cubic InPd (Pm-3m) by r2SCAN -> unit cell volume (2 atoms) 34.86 Å³
cubic AlIn₃P₄ (P-43m) by r2SCAN+D3(BJ)-ATM -> unit cell volume 192.4 Å³, number of formula units Z 1, volume per atom 24.05 Å³
monoclinic NbBi₂LiO₆ (P2₁/c) by r2SCAN+D3(BJ) -> unit cell volume 251.6 Å³, number of formula units Z 2
tetragonal Ti₁₅AlO₃₂ (P-4m2) by r2SCANh -> unit cell volume (48 atoms) 538.1 Å³
cubic In₆Ge₂OsO₈ (Fm-3m) by PBE -> unit cell volume (Z = 4) 1087 Å³, volume per atom 15.98 Å³
tetragonal CoRuSrAs₂ (I-4m2) by BEEF-vdW -> unit cell volume (10 atoms) 195.9 Å³
tetragonal NiAg₂Sr₂O₂Se₂ (I4/mmm) by PBEsol -> unit cell volume (Z = 2) 312.5 Å³
Au2Al (Cmc21) by PBEsol -> unit cell volume (24 atoms) 395.6 Å³
tetragonal Zn₅Rh₂Mn₆ (I-42m) by PBE -> unit cell volume (Z = 4) 735.8 Å³, volume per atom 14.15 Å³
rhombohedral Ge₃Sn₆C (R3m) by PET-OMAD-S (machine-learned potential) -> unit cell volume (hexagonal axes) 808.7 Å³, number of atoms in the cell 30
KAg3CdC6N6 (P312) by MS1 -> unit cell volume (17 atoms) 355.1 Å³
tetragonal Mn₅GeB₂ (I4/mcm) by r2SCAN -> unit cell volume (Z = 4) 342.7 Å³
monoclinic Sc₆GeTe₂S₃ (C2) by PBEsol -> unit cell volume 481.8 Å³, number of atoms in the cell 24
Pt2Al3O6H (P-3m1) by r2SCAN+D4 -> unit cell volume (12 atoms) 112.6 Å³, volume per atom 9.380 Å³
trigonal PtTmOS₂Cl (P-3m1) by r2SCAN+rVV10 -> unit cell volume (12 atoms) 223.8 Å³
MnHfO3 (R-3) by PBEsol -> unit cell volume (hexagonal axes, 30 atoms) 356.2 Å³, volume per atom 11.87 Å³
tetragonal GaSCl (I4₁md) by PBE -> unit cell volume 620.4 Å³, number of atoms in the cell 24
tetragonal Mn₈RbAs₄Te₂ (I4/mmm) by r2SCAN -> unit cell volume 709.8 Å³, number of atoms in the cell 30
Zr9SiAs8 (R-3) by r2SCAN -> unit cell volume (hexagonal axes) 1096 Å³, number of formula units Z 3, volume per atom 20.30 Å³
trigonal Zn₂CdSrSi₂ (P-3m1) by PET-OMat-S (machine-learned potential) -> unit cell volume 125.6 Å³, number of formula units Z 1
cubic PbSr₂ (Fm-3m) by PBEsol -> unit cell volume (Z = 4) 509.4 Å³
TiTaMoIr (F-43m) by HSE06 -> unit cell volume 248.5 Å³, number of atoms in the cell 16, volume per atom 15.53 Å³
tetragonal Sn₄CuPd₃Ca₂ (P-4m2) by r2SCAN -> unit cell volume 220.5 Å³, number of atoms in the cell 10
wurtzite copper(I) chloride by PBEsol -> unit cell volume 74.58 Å³, number of formula units Z 2